compound  symmetry  theory  result
orthorhombic BaLa3Ru intermetallic  No. 38  r2SCAN meta-GGA  volume of the conventional unit cell (Z = 4) 782.2 Å³
BaMg2AgSi  I4mm  DFT (PBEsol)  unit-cell volume 244.0 Å³; number of formula units Z 2
tetragonal CdMn2O4 (cadmium manganese oxide)  No. 88  r2SCAN meta-GGA  unit cell volume 331.5 Å³; number of formula units Z 4
β-GaAlO3  -  SevenNet-0 (machine-learned potential)  cell volume V 203.6 Å³; number of atoms in the cell 20
orthorhombic SbTaO4  No. 65  DFT (PBE)  cell volume V (Z = 2) 166.1 Å³
orthorhombic PtCu2 intermetallic  No. 71  MACE-MPA-0 (machine-learned potential)  conventional cell volume (Z = 2) 79.99 Å³
orthorhombic ScCu5Ga7 intermetallic  No. 44  r2SCAN meta-GGA  conventional cell volume 373.1 Å³; number of formula units Z 2; volume per atom 14.35 Å³
Cs2MgICl3  Immm  PET-OMAD-S (machine-learned potential)  unit cell volume 489.1 Å³; number of atoms in the cell 14; volume per atom 34.94 Å³